Al5N3As2 (space group C2)
functional: DFT (r2SCAN)
unit-cell volume (20 atoms): 286.1 Å³

Li7Nb7WO24 (space group R3)
functional: r²SCANh
unit-cell volume (hexagonal axes, 117 atoms): 1343 Å³

SnMoS4 (space group P3m1)
functional: vdW-DF
unit-cell volume (6 atoms): 137.8 Å³

HfNb3O8 (space group Cm)
functional: PET-OMat-S (machine-learned potential)
unit-cell volume (Z = 2): 340.2 Å³

CSi3 (space group R3m)
functional: DFT-LDA
unit-cell volume (hexagonal axes, Z = 3): 168.9 Å³

SrMg2N2 (space group P-3m1)
functional: DFT (PBEsol)
unit-cell volume: 71.13 Å³
number of formula units Z: 1

BiW2O6 (space group C2/c)
functional: DFT (r2SCAN)
unit-cell volume: 458.6 Å³
number of atoms in the cell: 36

AgBiSnSe3 (space group C2/m)
functional: DFT (r2SCAN)
unit-cell volume (24 atoms): 620.2 Å³
volume per atom: 25.84 Å³